Calculated properties

| crystal | symmetry | functional | free-ion μ_eff of the f ion at 300 K [Bohr magnetons] |
|---|---|---|---|
| Sm2Co2Ga | Immm | the free ion's multiplets | 1.6 |